DFT results

We ran r2SCAN meta-GGA on Na5Ca2N in R-3m and found that its volume of the conventional unit cell (hexagonal axes) is 757.4 Å³ and its number of atoms in the cell is 24.
When Hf2Zr5NbN8 in Immm is calculated with r2SCAN meta-GGA, the volume of the conventional unit cell is 377.3 Å³, the number of atoms in the cell is 32 and the volume per atom is 11.79 Å³.
We ran MACE-MPA-0 (machine-learned potential) on CaMgCu2Sb2 in P-3m1, #164 and found that its volume of the conventional unit cell is 129.5 Å³ and its number of atoms in the cell is 6.
We ran r2SCAN meta-GGA on Nb5WSn2 in P-4m2 and found that its volume of the conventional unit cell (8 atoms) is 146.0 Å³.